Computed values

Compound & Space group & Theory & Result \\
\hline
CsLi2CeBr6 & R-3 & r²SCAN+U & nearest-neighbour Li–Br distance 2.75 angstrom; nearest-neighbour Ce–Br distance 2.92 angstrom; nearest-neighbour Cs–Br distance 3.65 angstrom \\
CuPd2Cl6 & C2/c & r²SCAN+U+rVV10 & nearest-neighbour Cu–Cl distance 2.27 angstrom; nearest-neighbour Pd–Cl distance 2.30 angstrom \\
Au3GaSi & Cmcm & DFT (r2SCAN) & nearest-neighbour Au–Si distance 2.39 angstrom; nearest-neighbour Au–Ga distance 2.66 angstrom \\
Eu2SF2 & P-3m1 & DFT (r2SCAN) & nearest-neighbour Eu–F distance 2.49 angstrom; nearest-neighbour Eu–S distance 2.94 angstrom \\
V2NiPd & P4/mmm & DFT (r2SCAN) & nearest-neighbour V–Ni distance 2.56 angstrom; distance between nearest palladium atoms 2.63 angstrom \\
RhPtAl & Pnma & DFT (r2SCAN) & nearest-neighbour Rh–Al distance 2.52 angstrom; nearest-neighbour Pt–Al distance 2.54 angstrom \\
Sr2PdZn3 & Pmm2 & DFT (r2SCAN) & nearest-neighbour Pd–Zn distance 2.54 angstrom; distance between nearest zinc atoms 2.55 angstrom; nearest-neighbour Sr–Pd distance 3.29 angstrom; nearest-neighbour Sr–Zn distance 3.30 angstrom \\
NiPtBi & P-3m1 & r²SCAN+rVV10 & distance between nearest nickel atoms 2.35 angstrom; nearest-neighbour Ni–Pt distance 2.62 angstrom; nearest-neighbour Pt–Bi distance 2.72 angstrom \\
NaYGeO4 & Pnma & DFT (r2SCAN) & nearest-neighbour Ge–O distance 1.73 angstrom; nearest-neighbour Y–O distance 2.21 angstrom; nearest-neighbour Na–O distance 2.37 angstrom \\
CsTlZrF6 & P312 & DFT (r2SCAN) & nearest-neighbour Zr–F distance 2.02 angstrom; nearest-neighbour Tl–F distance 2.76 angstrom; nearest-neighbour Cs–F distance 3.04 angstrom \\
Ag2Sb3S6 & C2/m & DFT (r2SCAN) & nearest-neighbour Ag–S distance 2.66 angstrom; nearest-neighbour Sb–S distance 2.66 angstrom \\
GdAgTe2 & P-42_1m & r²SCAN+rVV10 & nearest-neighbour Ag–Te distance 2.90 angstrom; nearest-neighbour Gd–Te distance 3.03 angstrom \\